Reported measurements

MnSi (in 4 T magnetic field) was studied experimentally, and its Sommerfeld coefficient equals 31 mJ/(mol K²).
Na was studied experimentally, and its Sommerfeld coefficient equals 1.4 mJ/(mol K²).
As measured, YBa2Cu3O6.92 (normal state, observed above Tc) is found to have a Sommerfeld coefficient of 18 mJ/(mol K²).
Ti0.1Nb0.9 (normal state) was studied experimentally, and its Sommerfeld coefficient equals 10.25 mJ/(mol K²).
As measured, Sr2.98La0.02Ru2O7 (zero field) is found to have a Sommerfeld coefficient of 156 mJ/(mol K²).
As measured, Cu is found to have a Sommerfeld coefficient of 0.74 mJ/(mol K²).
As measured, U2Pt2In (tetragonal) is found to have a Sommerfeld coefficient of 850 mJ/(mol K²).
As measured, YRh4B4 (P42/nmc, CeCo4B4 type) is found to have a Sommerfeld coefficient of 21.96 mJ/(mol K²).
As measured, U6Co is found to have a Sommerfeld coefficient of 126 mJ/(mol K²).
CeIrSi3 was studied experimentally, and its Sommerfeld coefficient equals 120 mJ/(mol K²).
As measured, Pb (rough value) is found to have a Sommerfeld coefficient of 2.93 mJ/(mol K²).
As measured, CeAl3 is found to have a Sommerfeld coefficient of 1600 mJ/(mol K²).
YS (uncertainty 0.001) was studied experimentally, and its Sommerfeld coefficient equals 3 mJ/(mol K²).
As measured, Sn (β, tetragonal) is found to have a Sommerfeld coefficient of 1.75 mJ/(mol K²).
As measured, URu2Si2 (extrapolated C/T from above the 17.5 K ordering transition) is found to have a Sommerfeld coefficient of 112 mJ/(mol K²).
As measured, MoC0.64 (η-MoC1-x, hexagonal) is found to have a Sommerfeld coefficient of 3.79 mJ/(mol K²).
YbAgCu4 was studied experimentally, and its Sommerfeld coefficient equals 210 mJ/(mol K²).
As measured, LaB6 (zone melted, approximate, below 6 K) is found to have a Sommerfeld coefficient of 3.402 mJ/(mol K²).
CeAl3 (below 1 K, heavy fermion) was studied experimentally, and its Sommerfeld coefficient equals 1620 mJ/(mol K²).
As measured, CePt2Sn2 (approximate, heavy-electron system) is found to have a Sommerfeld coefficient of 3500 mJ/(mol K²).
As measured, Re (P63/mmc, A3) is found to have a Sommerfeld coefficient of 2.35 mJ/(mol K²).
Er (apparent low-temperature linear term, magnetically ordered state) was studied experimentally, and its Sommerfeld coefficient equals 9.1 mJ/(mol K²).
RhCr3 (Pm-3n, β A15) was studied experimentally, and its Sommerfeld coefficient equals 34.6 mJ/(mol K²).
U was studied experimentally, and its Sommerfeld coefficient equals 9.1 mJ/(mol K²).